Calculated properties

Crystal; Symmetry; Functional; Remark; Magnetic moment [μB per formula unit]
FeAuPdMn; I-4m2, No. 119; PBEsol; another spin order may be lower; 0.83
alpha-WO3; P4/ncc, No. 130; r2SCAN+U; -; 0.00
RbLiFe2O4; P1, No. 1; r2SCAN+U; -; 0.00
FeO; Fm-3m; LDA; other calculations of this phase find no net moment; 4.00
MnInPO4; Pna21, No. 33; r2SCAN+U; -; 0.00
CoPt3; I4/mmm, No. 139; HSE06; -; 3.38
BiTaO4; C2/c; r2SCAN+D3; -; 0.00
CuSb; P63/mmc, No. 194; r2SCAN+rVV10; -; 0.00
Zr3Ti3RuZn2; P-62m; r2SCAN; -; 3.90
ScFeIrRh; F-43m, No. 216; PBEsol; -; 4.43
Ca6Hg2Zn6F25; P-1, No. 2; r2SCAN; -; 0.00
TiAu2; I4/mmm, No. 139; r2SCAN; -; 0.00
Sr3VMnO8; R3m; PBEsol+U; another spin order may be lower; 2.00
B2O2S; P21/m; r2SCAN+rVV10; -; 0.00
Ti2CSb2; I4/mmm; r2SCAN+rVV10; -; 0.00
AgGa3Te5; R3, No. 146; r2SCAN+rVV10; -; 0.00